DFT results

| compound | symmetry | method | result |
|---|---|---|---|
| AlLuO3 | #88 | HSE | unit cell volume 1802 Å³; number of atoms in the cell 160 |
| BeC5Y | #38 | r²SCAN | unit cell volume (14 atoms) 143.1 Å³ |
| AlInMg6 | #123 | GGA-PBEsol | unit cell volume (8 atoms) 170.9 Å³ |
| AlGaSe2Te | #8 | PBEsol+D3(BJ) | unit cell volume (Z = 2) 235.2 Å³; volume per atom 23.52 Å³ |
| HfIn2Pt2 | C2/m | GGA-PBEsol | unit cell volume 198.4 Å³; number of formula units Z 2; volume per atom 19.84 Å³ |
| Sr2AgZn | Amm2 | rev-vdW-DF2 | unit cell volume (Z = 2) 251.5 Å³ |
| KBiO2 | R-3m | r²SCAN | unit cell volume (hexagonal axes, 12 atoms) 209.0 Å³ |
| AcBiLi2RbSb | #12 | GGA-PBEsol | unit cell volume (Z = 4) 763.5 Å³ |